Calculated properties

Tl3Cu3Ta2S8 (C2), Eu on Cu's site, site 4c at 0.13 0.25 0.68, in the growth that favours it most | r²SCAN+rVV10 with HSE06 band edges | E_form (EF at midgap) 1.85 eV
monoclinic vanadium(V) oxide (V2O5) (Cc, No. 9), Li_i defect, growth conditions giving the lowest defect formation energy | r²SCAN with HSE06 band edges (remark: further charges may be stable) | E_form (EF at midgap) -0.93 eV
rhombohedral MgCd4S5 (R3m, No. 160), Mg_Cd defect, Wyckoff 3a (0, 0, 0.8), at the chemical potential limit that most favors the defect | r²SCAN+rVV10 with HSE06 band edges | E_form (EF at midgap) 0.06 eV
tetragonal Cu2InAlTe4 (I-42m, No. 121), F_Te defect, growth conditions giving the lowest defect formation energy | r²SCAN+rVV10 with HSE06 band edges | E_form (EF at midgap) 2.37 eV
monoclinic Pt2SnS6 (C2/m, No. 12), Sn_i defect, growth conditions giving the lowest defect formation energy | r²SCAN+rVV10 with HSE06 band edges (remark: further charges may be stable) | E_form (EF at midgap) 1.81 eV
cubic In7GeIrO8 (F-43m, No. 216), Va_Ir defect, growth conditions giving the lowest defect formation energy | r²SCAN with HSE06 band edges | E_form (EF at midgap) 1.44 eV
orthorhombic ScAsS3 (Pnma, No. 62), Mg_Sc defect, growth conditions giving the lowest defect formation energy | r²SCAN+rVV10 with HSE06 band edges | E_form (EF at midgap) 0.72 eV
tetragonal AgInGeTe4 (I-4, No. 82), Va_Ge defect, growth conditions giving the lowest defect formation energy | r²SCAN+rVV10 with HSE06 band edges (remark: further charges may be stable) | E_form (EF at midgap) 1.87 eV
layered perovskite lanthanum dititanate (P21, No. 4), H_i defect, growth conditions giving the lowest defect formation energy | r²SCAN with HSE06 band edges (remark: further charges may be stable) | E_form (EF at midgap) 0.02 eV
trigonal barium metatantalate (BaTa2O6) (P-31m, No. 162), Dy_Ba defect, growth conditions giving the lowest defect formation energy | r²SCAN with HSE06 band edges | E_form (EF at midgap) 0.71 eV
tetragonal Mg3ZnO4 (P4/mmm, No. 123), Li_Mg defect, Wyckoff site 2h, x = 0.5, y = 0.5, z = 0.25, growth conditions giving the lowest defect formation energy | r²SCAN with HSE06 band edges (remark: further charges may be stable) | E_form (EF at midgap) -0.58 eV
monoclinic Sr3Al2P4 (C2/c, No. 15), Co_Al defect, growth conditions giving the lowest defect formation energy | r²SCAN with HSE06 band edges | E_form (EF at midgap) 1.00 eV
ScSbSe3 (P21/m), Zr on Sc's site, in the growth that favours it most | r²SCAN+rVV10 with HSE06 band edges | E_form (EF at midgap) 0.68 eV
trigonal BaCa2MgSi2O8 (P-3, No. 147), Li_Ca defect, growth conditions giving the lowest defect formation energy | r²SCAN with HSE06 band edges (remark: further charges may be stable) | E_form (EF at midgap) -0.37 eV
tetragonal Zn5SeS4 (I-4m2, No. 119), S_Se defect, growth conditions giving the lowest defect formation energy | r²SCAN with HSE06 band edges | E_form (EF at midgap) -0.07 eV
wurtzite beryllium telluride, Li_Be defect, growth conditions giving the lowest defect formation energy | r²SCAN with HSE06 band edges | E_form (EF at midgap) -0.18 eV